When orthorhombic Ba3Au3In6Si2Ge (Fmm2, orthorhombic) is calculated with r2SCAN, the unit cell volume is 1529 Å³, the number of atoms in the cell is 60 and the volume per atom is 25.48 Å³.

We ran PBEsol on monoclinic GaAl2NAs2 (Cm, monoclinic) (remark: doubtful: it relaxed to a cell whose proportions differ from the given one's by over 8%) and found that its unit-cell volume (Z = 2) is 224.3 Å³.

When orthorhombic Ta2TiCN2 (Amm2, orthorhombic) is calculated with LDA, the unit cell volume (Z = 2) is 132.6 Å³.

When monoclinic Ca2Ti3O8 (C2/m, monoclinic) is calculated with HSE06, the unit cell volume (Z = 2) is 318.8 Å³.

We ran PET-OMAD-S (machine-learned potential) on rock salt InN and found that its cell volume V is 100.6 Å³, its number of formula units Z is 4 and its volume per atom is 12.58 Å³.

We ran PBEsol on orthorhombic ordered Mg0.4Zn0.4Cd0.2O (Imm2, orthorhombic) and found that its unit cell volume is 251.2 Å³ and its number of atoms in the cell is 20.

We ran r2SCAN on D019 Ti3Ga (P63/mmc) and found that its cell volume is 129.4 Å³ and its number of atoms in the cell is 8.

When rhombohedral Rb3MoO3F3 (R3, rhombohedral) is calculated with PBEsol, the unit cell volume (hexagonal axes, 30 atoms) is 564.2 Å³.